Calculated properties

Crystal, Symmetry, Functional, Result
AlSb, -, optB88-vdW, conventional cell volume (Z = 4) 240.8 Å³; volume per atom 30.10 Å³
HfWV2Si4, Pmm2, MS-B86bl, conventional cell volume (8 atoms) 116.6 Å³
SnHfO4, Pnc2, DFT-PBE, conventional cell volume 150.4 Å³; number of atoms in the cell 12; volume per atom 12.54 Å³
BaFeO4, Pnma, r²SCAN+U, conventional cell volume 364.1 Å³; number of formula units Z 4; volume per atom 15.17 Å³
TiSO5, Pnma, PET-OMAD-S (machine-learned potential), conventional cell volume (Z = 4) 384.5 Å³
ZnScGaO4, P4122, r²SCAN+rVV10, conventional cell volume 307.7 Å³; number of formula units Z 4
Mn3Fe2F12, R-3c, r²SCAN+U, conventional cell volume (hexagonal axes) 1956 Å³; number of atoms in the cell 102
WAl3, P4/mmm, DFT-r2SCAN, conventional cell volume (Z = 1) 62.18 Å³; volume per atom 15.55 Å³
BeHg4Se5, I-4, MACE-MPA-0 (machine-learned potential), conventional cell volume (Z = 2) 548.7 Å³
MgFeF6, R-3, r²SCAN+rVV10, "conventional cell volume (hexagonal axes, 24 atoms) 275.9 Å³"
K3OI, P4/mmm, DFT-PBEsol, conventional cell volume 146.2 Å³; number of formula units Z 1; volume per atom 29.24 Å³
Y2CF2, P-3m1, SevenNet-0 (machine-learned potential), conventional cell volume 75.48 Å³; number of atoms in the cell 5
Ti5Ru3, Im-3m, DFT-r2SCAN, conventional cell volume 239.7 Å³; number of atoms in the cell 16; volume per atom 14.98 Å³
FeVSbO6, P4_2nm, r²SCAN+U, conventional cell volume (18 atoms) 191.5 Å³; volume per atom 10.64 Å³
AgAuCuSbTe4, P222, HISS, conventional cell volume 220.5 Å³; number of formula units Z 1; volume per atom 27.56 Å³
GeSi13, R3m, PET-OMAD-S (machine-learned potential), conventional cell volume (hexagonal axes) 848.5 Å³; number of formula units Z 3